| formula | space group | case | functional | remark | result |
|---|---|---|---|---|---|
| crystalline Ir on top of a-HfO2, with 4.5 interfacial O atoms per nm² | - | - | r2SCAN with HSE06 band edges | a learned potential made the glass; doubtful | p-type Schottky barrier 2.113 eV |
| intermetallic ZrPd3Zn2 | P4/mmm, No. 123 | - | DFT (r2SCAN) | - | shear modulus 45.6 GPa; elastic modulus 124 GPa; negative ratio of transverse to axial strain 0.37; density ρ 9.78 g/cm³; modulus of hydrostatic compression 153 GPa; elastic anisotropy (universal index) 2.2 |
| tetragonal spinel CuRh2O4 | - | - | hybrid DFT (HSE06) | - | magnetic moment 0.0 μB/atom |
| VWO4 | I41md | - | r2SCAN+U | - | magnetic moment 0.5 μB/atom |
| Be4Mg2SeTe5 | Cm, No. 8 | - | DFT (PBEsol) | - | volume 25 Å^3/atom |
| K2Al2Si3O10 | Fdd2 | - | DFT (r2SCAN) | - | volume 15 Å^3/atom |
| post-perovskite CaRhO3 | - | - | DFT (r2SCAN) | - | local magnetic moment on Rh 0.49 μ_B |
| CsSc2AsSe2 | P63/mmc | - | hybrid DFT (HSE06) | - | calculated minimum vertical gap between the valence and conduction bands 1.97 eV |
| intermetallic TaNi15Cu4 | P4/mmm, No. 123 | - | DFT (r2SCAN) | - | DOS at the Fermi level (SOC included) 0.73 per eV per atom; cohesive energy Ec including the spin-orbit interaction 4.60 eV per atom |
| CuCoAlO4 | P4122 | - | r2SCAN+U | - | density ρ 5.17 g/cm³ |
| LaU2O7 | P21/m | - | r2SCAN+U | - | spin contribution to the total magnetic moment with SOC 0.92 μB per formula unit |
| lithium zirconium nitride LiZr2N3 | Cmcm, No. 63 | - | hybrid DFT (HSE06) | - | magnetic moment 0.0 μB/atom |
| titanium indium gallium nitride Ti9In2GaN3 | P-3m1, No. 164 | - | r2SCAN-L | - | D(E) averaged from about 0.4 eV below to about 0.4 eV above EF 1.122 states/eV per atom |
| intermetallic CrNiPt2 | P4/mmm, No. 123 | - | DFT (r2SCAN) | - | real part of the dielectric function at 633 nm 1.8; ε2 at 633 nm 22 |
| vanadium molybdenum germanide V6MoGe | Cmmm, No. 65 | - | DFT (r2SCAN) | - | g(EF) 0.87 per eV per atom |
| cesium potassium phosphide CsK2P | Fm-3m, No. 225 | - | BEEF-vdW | - | lowest optical phonon frequency at Γ (imaginary shown as negative) 61.74 1/cm |
| YSbS3 | P21/m, No. 11 | H_i, at the chemical potential limit most favorable to the defect | r2SCAN+rVV10 with HSE06 band edges | - | formation energy E_f of the defect with charge +1 for a Fermi level at the top of the valence band 0.20 eV; formation energy E_f of the defect with charge -1 for a Fermi level at the top of the valence band 2.25 eV |
| bismuth ruthenium oxide Bi2RuO5 | P21/c, No. 14 | - | r2SCAN+rVV10 | the magnetic order is undecided | magnetic moment 0.2 μB/atom |
| silver gadolinium telluride AgGdTe2 | P-421m, No. 113 | temperature: 300, mass of: Ag, mass: 197.0 | Boltzmann equation in PET-OMat, on a structure that the potential relaxed and DFT didn't, with Ag's mass set to 197 | - | average κL at 300 K (MLIP, BTE, one element's mass modified) 0.67 W/m·K; lattice thermal conductivity along the most conductive direction at 300 K from the Boltzmann transport equation (machine-learned potential, atomic mass of one element changed) 0.68 W/m·K; smallest principal value of the MLIP-based BTE lattice thermal conductivity tensor at 300 K with the mass of one element artificially altered 0.65 W/m·K; lattice thermal conductivity anisotropy ratio κ_max/κ_min at 300 K (BTE, machine-learned potential, one element's mass changed) 1.04; isotopically pure κ_lat at 300 K (orientational average, phonon BTE, machine-learned force field, mass substitution on one element) 0.67 W/m·K; MLIP-BTE average phonon linewidth normalized by frequency at 300 K with mass substitution on one element 6.54 % |
| TlPbCoCl5 | C2/c | - | r2SCAN+U+rVV10 | - | hull distance 79 meV per atom; density ρ 4.46 g/cm³; E_form (SOC) -1.079 eV per atom |
| cesium mercury fluoride Cs2HgF6 | Fm-3m, No. 225 | - | DFT (r2SCAN) | - | D(E) averaged from about 0.2 eV below to about 0.2 eV above EF 1.110 states/eV per atom |
| Y3CuSiS7 | P63, No. 173 | Al_Si, at the chemical potential limit most favorable to the defect | r2SCAN with HSE06 band edges | further charges may be stable | formation energy for EF in the middle of the band gap -0.08 eV |
| yttrium zinc nitride YZn3N3 | P63/mmc, No. 194 | holes | r2SCAN with spin–orbit coupling | The undoped crystal's own electrons and holes change the coefficient by 10 μV/K or more up to 10¹⁸ per cm³ at 900 K, and the second set's often at heavier doping and lower temperature too. Those values hang on the gap, and on giving electrons and holes the same relaxation time. r2SCAN usually makes a gap too narrow. HSE06 gives these bands a gap of 1.84 eV | thermoelectric power (TEP) at 300 K with doping of 1e+18 per cubic centimetre 550 μV/K; thermoelectric power (TEP) at 300 K with doping of 1e+19 per cubic centimetre 356 μV/K; thermoelectric power (TEP) at 300 K with doping of 1e+20 per cubic centimetre 184 μV/K; thermoelectric power (TEP) at 300 K with doping of 1e+21 per cubic centimetre 41 μV/K |
| BeZnSi2As4 | I-4, No. 82 | - | hybrid DFT (HSE06) | - | calculated minimum vertical gap between the valence and conduction bands 1.76 eV; calculated band gap in the presence of spin-orbit coupling 1.65 eV; calculated lowest direct energy gap with spin–orbit effects 1.65 eV |